DFT results

Crystal	Space group	Theory	Direct absorption edge (α = 1 μm⁻¹) [eV]	Computed absorption onset energy minus bandgap [eV]	Direct absorption edge (α = 10 μm⁻¹) [eV]	Direct absorption coefficient at 589 nm [per μm]	Limiting efficiency of a 0.5-micrometre-thick solar cell based on the direct absorption spectrum [%]
C14H10Ag2N2O9	#15	r²SCAN+rVV10 shifted to the HSE06 gap	3.60	0.26	4.07	0.00	0.9
(NH4)2Ni(H2P2O7)2·2H2O	#2	r²SCAN+U+rVV10 shifted to the HSE06 gap	6.88	0.69	7.76	0.00	0.0
Au2O(SeO3)2	#32	r²SCAN+rVV10 shifted to the HSE06 gap	3.42	0.42	4.00	0.00	2.0
C3H8N4O2	#14	r²SCAN+rVV10 shifted to the HSE06 gap	4.51	0.04	4.59	0.00	0.0